According to r2SCAN meta-GGA, NiRh4ZnAl2 in P4/mmm, #123 has a mean Bader charge (Ni) of 0.28 e, a mean Bader charge (Rh) of -1.19 e, a mean Bader charge (Zn) of 0.47 e and a mean Bader charge (Al) of 2.02 e. At the r2SCAN meta-GGA level, Cs3(HSeO4)(SeO4) in P21/m shows an isochoric specific heat at 298 K of 0.376 J/(g K). At the r2SCAN+rVV10 level, Y2AlInO6 in Cm (-3% biaxial strain in the (100) plane) shows an energy relative to the unstrained cell of 21.32 meV/atom and a mean in-plane stress, positive in tension of -9.207 GPa. According to r2SCAN meta-GGA, NiPtAu2Sn6 in P21/c, #14 has a states at Fermi level with spin-orbit coupling of 0.36 per eV per atom. According to r2SCAN+rVV10, GaCrSe3 in Cmc21, #36 has a mean on site force constant (Ga) of 165 N/m, a mean on site force constant (Cr) of 160 N/m and a mean on site force constant (Se) of 135 N/m. At the HSE06 hybrid DFT level, a Ca vacancy in aragonite (CaCO3) (remark: further charges may be stable) shows a transition level above valence band (-1/-2) of 1.14 eV and a transition level below conduction band (-1/-2) of 5.08 eV. According to MACE-MPA-0 (machine-learned potential), Ti3Ru2Fe in P4/mmm, #123 has a bulk modulus of 200 GPa. According to r2SCAN+rVV10, Cs3ScSb2 in Ibam, #72 has a nearest neighbours (Sc–Sb) of 2.89 Å, a nearest neighbours (Cs–Cs) of 3.75 Å and a nearest neighbours (Cs–Sb) of 3.78 Å. At the r2SCAN meta-GGA level, RhSbS3 in Pnma shows an elastic constant (C44) of 29.2 GPa, an elastic constant (C55) of 35.8 GPa and an elastic constant (C66) of 52.8 GPa. According to r2SCAN + SOC, Bi2Pd2O7 in Fd-3m, #227 has a r2SCAN gap with the coupling of 0.56 eV. According to r2SCAN with HSE06 band edges, K on SiGe(001) has an electron barrier of 0.924 eV and a hole barrier of 0.110 eV. At the r2SCAN meta-GGA level, BaPt6B3 in P1, #1 shows a calculated band gap with spin-orbit coupling of 0.00 eV. At the r2SCAN+rVV10 level, MgHgBr2 in R-3m, #166 shows an electron mass (in the ab plane) of 0.22 m_e and an electron mass (along c) of 2.9 m_e. According to Boltzmann equation in r2SCAN, Zr2N2S in P63/mmc has a share of the lattice thermal conductivity that is tunnelling between modes at 300 K by the Boltzmann equation in r2SCAN of 0.73 %, a ratio of the best direction's lattice thermal conductivity to the worst's at 300 K by the Boltzmann equation in r2SCAN of 1.92, a lattice thermal conductivity in its worst direction at 300 K by the Boltzmann equation in r2SCAN of 11.65 W/(m K), a mean width of the phonons, as a share of their frequency, at 300 K by the Boltzmann equation in r2SCAN of 0.81 % and a mean lattice thermal conductivity at 300 K by the Boltzmann equation in r2SCAN of 18.78 W/(m K). According to DFT-LDA, MgHg3S4 in P-43m, #215 has a Poisson's ratio (Hill average) of 0.386, a longitudinal speed of sound in a polycrystal of 3.640 km/s, a transverse speed of sound in a polycrystal of 1.567 km/s and an elastic Debye temperature of 183.0 K. According to r2SCAN meta-GGA, PuS in R-3m has a states at the Fermi level of 0.45 per eV per atom.